At the HSE06 level, InAl2As2Sb (space group Cm) shows an average electron effective mass of 0.11 mₑ. At the r²SCAN level, Ni3Pt2 (space group P-1) shows a single-crystal elastic constant C11 of 360 GPa, a single-crystal elastic constant C12 of 158 GPa, a single-crystal elastic constant C13 of 157 GPa, a single-crystal elastic constant C22 of 336 GPa, a single-crystal elastic constant C23 of 171 GPa and a single-crystal elastic constant C33 of 315 GPa.